K$_{2}$TeCl$_{6}$ (Fm-3m, No. 225) by r²SCAN -> unit-cell volume 1043 Å³, number of formula units Z 4
Al$_{2}$S$_{2}$Te (I4$_{1}$md, No. 109) by r²SCAN (remark: doubtful: two programs disagree under PBEsol) -> unit-cell volume (20 atoms) 513.5 Å³
BiAlPAs (Cm) by MACE-MPA-0 (machine-learned potential) -> unit-cell volume 435.6 Å³, number of atoms in the cell 16, volume per atom 27.22 Å³
Y$_{3}$ScS$_{6}$ (P2$_{1}$/m, No. 11) by r2SCAN+rVV10 -> unit-cell volume (Z = 2) 439.2 Å³, volume per atom 21.96 Å³
vacancy-ordered double perovskite Cs$_{2}$HfCl$_{6}$ by MACE-MPA-0 (machine-learned potential) -> unit-cell volume 1256 Å³, number of formula units Z 4
Ti$_{4}$SnN$_{2}$O (P-6m2, No. 187) by GGA-PBEsol -> unit-cell volume 94.14 Å³, number of formula units Z 1, volume per atom 11.77 Å³
Ni$_{3}$GeS$_{5}$ (R-3m, No. 166) by r2SCAN+rVV10 -> unit-cell volume (hexagonal axes) 3493 Å³, number of formula units Z 24
wurtzite CdS by WC -> unit-cell volume 98.67 Å³, number of formula units Z 2
ZnGeTe$_{5}$ (I-4, No. 82) by r2SCAN+rVV10 -> unit-cell volume (Z = 2) 436.1 Å³, volume per atom 31.15 Å³
Al$_{3}$As$_{2}$Sb (Pmn2$_{1}$, No. 31) by r²SCAN -> unit-cell volume 299.1 Å³, number of formula units Z 2, volume per atom 24.93 Å³
YLuO$_{3}$ (P6$_{3}$/mmc, No. 194) by PET-MAD-S 1.6 (machine-learned potential) -> unit-cell volume (10 atoms) 145.7 Å³, volume per atom 14.57 Å³
CrN (I4/mmm, No. 139) by LAK -> unit-cell volume (4 atoms) 37.24 Å³, volume per atom 9.311 Å³
Zn$_{2}$PBr (P3m1, No. 156) by PET-OMat-S+D3(BJ) (machine-learned potential) -> unit-cell volume (4 atoms) 93.68 Å³, volume per atom 23.42 Å³
α-Mg$_{2}$C$_{3}$ by DFT-LDA -> unit-cell volume 121.0 Å³, number of formula units Z 2
phi-AgIn$_{2}$ (I4/mcm, No. 140) by GGA-PBE -> unit-cell volume (12 atoms) 280.2 Å³
α-Sn (Fd-3m) by DFT-LDA -> unit-cell volume (8 atoms) 263.7 Å³
Ta$_{2}$CrB$_{2}$ (P4/mbm, No. 127) by r²SCAN -> unit-cell volume (10 atoms) 112.8 Å³
Zn26SnO27 (F-43m) by HSE -> unit-cell volume (Z = 4) 2624 Å³
Zr$_{2}$MnIr$_{2}$RuAl$_{2}$ (P-4m2, No. 115) by HSE03 (remark: doubtful) -> unit-cell volume 127.0 Å³, number of atoms in the cell 8, volume per atom 15.88 Å³
ZrCo2NiSi5 (P3m1) by r²SCAN -> unit-cell volume 125.5 Å³, number of formula units Z 1, volume per atom 13.94 Å³
Cd3Hg2S5 (R3m) by PET-OMAD-S+D3(BJ) (machine-learned potential) -> unit-cell volume (hexagonal axes) 727.1 Å³, number of atoms in the cell 30
In$_{2}$GaAlAs$_{4}$ (P-4m2, No. 115) by PET-MAD-S 1.6 (machine-learned potential) -> unit-cell volume 204.3 Å³, number of formula units Z 1
La$_{6}$Bi$_{2}$PTe$_{3}$ (C2/m, No. 12) by r2SCAN+rVV10 -> unit-cell volume 806.6 Å³, number of atoms in the cell 24
zincblende InP (F-43m, No. 216) by Vashishta (force field) -> unit-cell volume (8 atoms) 202.1 Å³